formula  symmetry  system  theory  remark  calculated band gap [eV]  experiment
tetragonal N2 O1 Zr2  I4/mmm, tetragonal  -  HSE06  -  2.7  -
PrY3S6  P21/m  -  HSE06  4f levels left out  1.9  -
triclinic Bi2 Br7 Rb1  P-1, triclinic  -  r²SCAN+rVV10  -  3.2  -
tetragonal Pd2 Sc2 Sn1  P4/mbm, tetragonal  -  LAK  -  0.0  -
orthorhombic Cu2 Si1 Sr1  Cmcm, orthorhombic  -  HSE06  -  0.0  -
cyclohexaselenium (Se)  -  -  PBEsol+D3+SOC  -  1.4  band gap 1.9 eV (rhombohedral (Se6 rings))
tetragonal Ni2 O4 V1  I41/amd, tetragonal  -  r²SCAN+U  -  0.5  -
monoclinic As2 Bi1 Mg3 P1  Cm, monoclinic  -  r²SCAN+rVV10  without spin-orbit coupling  0.6  -
tetragonal Hf1 P2 Sc1 Ti2  P4mm, tetragonal  -  vdW-DF  -  0.0  -
rhombohedral O6 Rb3 Rh2  R-3, rhombohedral  -  HSE06  -  0.5  -
C12H12Br2Cl2AuN2  P-1  -  HSE06+D3(BJ)  doubtful: the cells may be in different spin or electronic states, so their differences needn't come from the stated change  0.0  -
Sr1.476Ca1.524SnO  Pm-3m  random alloy  HSE06  -  0.3  -